First-principles data

## Cs2CaSnO4 (P-1, #2), P-1 configuration
vdW-DF results
remark: doubtful: it includes the strain energy of another functional's geometry
ΔE relative to the P2/m configuration: -13.55 meV/atom